GdTi2O5 in Pbam was studied in r²SCAN+U, where its isochoric heat capacity (50 K) equals 20.8 J/(mol K), its isochoric heat capacity (100 K) equals 60.0 J/(mol K), its isochoric heat capacity (200 K) equals 120.0 J/(mol K), its isochoric heat capacity (298 K) equals 152.8 J/(mol K), its isochoric heat capacity (600 K) equals 184.8 J/(mol K) and its isochoric heat capacity (1000 K) equals 194.4 J/(mol K).
Measurements on MgCl2 (chloromagnesite, R-3m) find a heat capacity of 71.38 J/(mol K) (298 K). β-MgCl2 in P-3m1 was studied in r²SCAN+rVV10, where its isochoric heat capacity (50 K) equals 14.4 J/(mol K), its isochoric heat capacity (100 K) equals 39.3 J/(mol K), its isochoric heat capacity (200 K) equals 61.5 J/(mol K), its isochoric heat capacity (298 K) equals 68.4 J/(mol K), its isochoric heat capacity (600 K) equals 73.2 J/(mol K) and its isochoric heat capacity (1000 K) equals 74.1 J/(mol K).